First-principles data

* N3Ti4Zn (P6_3/mmc): r²SCAN, harmonic, at constant volume harmonic vibrational heat capacity at 298 K calculated with r2SCAN 152.8 J/(mol K)
* Hf2O7Zn3 (Cmc2_1): r²SCAN, harmonic, at constant volume harmonic vibrational heat capacity at 298 K calculated with r2SCAN 239 J/(mol K)
* CaHfN2 (R-3m): r²SCAN, harmonic, at constant volume harmonic vibrational heat capacity at 298 K calculated with r2SCAN 78.8 J/(mol K)
* MnP-type NiSi (Pnma): r²SCAN, harmonic, at constant volume harmonic vibrational heat capacity at 298 K calculated with r2SCAN 43.2 J/(mol K); vs expt.: heat capacity = 10.9 cal/(mol K) (293 K)
* Ca2O7V2 (P-1): r²SCAN+rVV10, harmonic, at constant volume harmonic vibrational heat capacity at 298 K calculated with r2SCAN 202 J/(mol K); vs expt.: heat capacity = 213.9 J/(mol K) (298 K)
* AlGaTe3 (Cc): r²SCAN, harmonic, at constant volume harmonic vibrational heat capacity at 298 K calculated with r2SCAN 118.0 J/(mol K)
* AgInTe3Zn (Cm): r²SCAN, harmonic, at constant volume harmonic vibrational heat capacity at 298 K calculated with r2SCAN 145.8 J/(mol K)
* K4P2O6·4H2O (Cc): r²SCAN+rVV10, harmonic, at constant volume harmonic vibrational heat capacity at 298 K calculated with r2SCAN 353 J/(mol K)
* SbTe4Th5 (P4/mmm): r²SCAN+rVV10, harmonic, at constant volume harmonic vibrational heat capacity at 298 K calculated with r2SCAN 244 J/(mol K)
* InSb4Te7 (P-3m1): r²SCAN+rVV10, harmonic, at constant volume harmonic vibrational heat capacity at 298 K calculated with r2SCAN 294 J/(mol K)
* BIBO (B3BiO6): r²SCAN, harmonic, at constant volume harmonic vibrational heat capacity at 298 K calculated with r2SCAN 141 J/(mol K); vs expt.: heat capacity = 169 J/(mol K) (323 K)
* DyVO4 (I41/amd): r²SCAN, harmonic, at constant volume harmonic vibrational heat capacity at 298 K calculated with r2SCAN 111.0 J/(mol K)
* Al3La12N6Th (P4/mmm): r²SCAN, harmonic, at constant volume harmonic vibrational heat capacity at 298 K calculated with r2SCAN 515 J/(mol K)
* Bi2ZnO6 (P42/mnm): r²SCAN, harmonic, at constant volume harmonic vibrational heat capacity at 298 K calculated with r2SCAN 179.1 J/(mol K)
* Ga3Ni8Ti (Pm): r²SCAN, harmonic, at constant volume harmonic vibrational heat capacity at 298 K calculated with r2SCAN 277 J/(mol K)
* MgO2Ti (P6_3/mmc): r²SCAN, harmonic, at constant volume harmonic vibrational heat capacity at 298 K calculated with r2SCAN 72.4 J/(mol K)
* Ba2Ta2O7 (Cmcm): r²SCAN, harmonic, at constant volume harmonic vibrational heat capacity at 298 K calculated with r2SCAN 219 J/(mol K)
* SrY2O4 (Pnma), element: Sr: r²SCAN, harmonic, at constant volume harmonic vibrational heat capacity at 298 K calculated with r2SCAN 145.6 J/(mol K)
* As2Ba2ClLa (P-3m1): r²SCAN, harmonic, at constant volume harmonic vibrational heat capacity at 298 K calculated with r2SCAN 146.4 J/(mol K)
* MgO3Si post-perovskite: r²SCAN, harmonic, at constant volume harmonic vibrational heat capacity at 298 K calculated with r2SCAN 80.0 J/(mol K); vs expt.: MgO3Si (enstatite, Pbca): heat capacity = 18.9 cal/(mol K) (298 K)
* AsMg2N3 (Cmc2_1): r²SCAN, harmonic, at constant volume harmonic vibrational heat capacity at 298 K calculated with r2SCAN 102.6 J/(mol K)
* Li2Ni2Ga3 (R-3m): r²SCAN, harmonic, at constant volume harmonic vibrational heat capacity at 298 K calculated with r2SCAN 156.8 J/(mol K)
* Ag3O4Si (R3c): r²SCAN, harmonic, at constant volume harmonic vibrational heat capacity at 298 K calculated with r2SCAN 158.4 J/(mol K)
* LiN3V2 (Cmcm): r²SCAN, harmonic, at constant volume harmonic vibrational heat capacity at 298 K calculated with r2SCAN 108.0 J/(mol K)
* BaCu2SnS4 (P3121): r²SCAN, harmonic, at constant volume harmonic vibrational heat capacity at 298 K calculated with r2SCAN 185.6 J/(mol K)
* AlFe24Si17Ti6 (Immm): r²SCAN, harmonic, at constant volume harmonic vibrational heat capacity at 298 K calculated with r2SCAN 994 J/(mol K)
* Sr4Al6O12Te (I-43m): r²SCAN, harmonic, at constant volume harmonic vibrational heat capacity at 298 K calculated with r2SCAN 414 J/(mol K)
* GaNiTa (F-43m), element: Ni: r²SCAN, harmonic, at constant volume harmonic vibrational heat capacity at 298 K calculated with r2SCAN 69.0 J/(mol K)
* GaAl2N3 (Cm): r²SCAN, harmonic, at constant volume harmonic vibrational heat capacity at 298 K calculated with r2SCAN 94.2 J/(mol K)
* NiSi2Ti2 (Immm): r²SCAN, harmonic, at constant volume harmonic vibrational heat capacity at 298 K calculated with r2SCAN 107.0 J/(mol K)
* Sc4Rh3Ir (Im-3m): r²SCAN, harmonic, at constant volume harmonic vibrational heat capacity at 298 K calculated with r2SCAN 186.4 J/(mol K)
* LiO3V (R3c): r²SCAN, harmonic, at constant volume harmonic vibrational heat capacity at 298 K calculated with r2SCAN 90.0 J/(mol K)